crystal; symmetry; system; functional; result
Hf2(CN2)N2; P-3m1; (01-11) surface; HSE06, as a correction to r2SCAN+rVV10; "surface ionisation energy by HSE06 6.19 eV; surface electron affinity by HSE06 2.62 eV"
B1 barium polonide; -; (100) surface plane; HSE06, as a correction to r2SCAN+rVV10; "surface ionisation energy by HSE06 4.56 eV; surface electron affinity by HSE06 at the most stable face 2.61 eV"
MnNbO₅; P4/n; (001) surface plane; HSE06, as a correction to r2SCAN+rVV10; "surface ionisation energy by HSE06 9.54 eV; surface electron affinity by HSE06 at the most stable face 6.82 eV"
manganese nitrate (Mn(NO₃)₂); Pa-3; (111) surface plane; HSE06, as a correction to r2SCAN+rVV10; "surface ionisation energy by HSE06 8.16 eV; surface electron affinity by HSE06 at the most stable face 3.86 eV"